Calculated properties

Task: estimate the mBEEF result for Sr4ZnIn (P4/mmm, tetragonal) (-1.2% axial strain in the [001] direction).
Answer: density of states within about 0.2 eV of the Fermi level 0.775 states/eV per atom

Task: estimate the r2SCAN+rVV10 result for cubic lanthanum hexaboride (111)/rhombohedral CaPdF6(01-12) (remark: this method failed a lab check: work of separation).
Answer: work of separation 2.66 J/m²

Task: estimate the r²SCAN result for PuTa3O10 (Fddd, orthorhombic).
Answer: site moments (Pu) 2.52 μB

Q: What does r2SCAN with the gap of VASP's r2SCAN, with independent particles give for MgPdF6 (P312, trigonal) (gap: own, wavelength: 250, period: 100, width: 30, height: 150)?
A: The film's refractive index n at 250 nm is 2.24 and the film's extinction coefficient k at 250 nm is 0.84.

Task: estimate the r²SCAN result for Ca2MgZn16 (R3m, rhombohedral).
Answer: resistivity times mean free path along worst axis 15.6 ×10⁻¹⁶ Ω m²

Q: What does PET-OMAD-S (machine-learned potential) give for the (0001) surface of D024 ZrPd3 (P63/mmc) (11.5 Å film)?
A: The surface energy is 1.7 J/m2.

Q: What does r2SCAN with HSE06 band edges give for an O vacancy (VO) in Ba5Pt2O9 (P321, trigonal) (6g site at (0.18, 0.49, 0.47), under growth conditions most favorable to the defect) (remark: further charges may be stable)?
A: The formation energy with Fermi level in mid gap is 1.16 eV.

Measurements on Bi2Te3 (R-3m) find a formation enthalpy of -0.1626 eV/atom (298 K, thermochemical measurement).
Q: What does HSE06+D3 give for bismuth telluride (R-3m, rhombohedral)?
A: The formation energy is -0.3 eV/atom.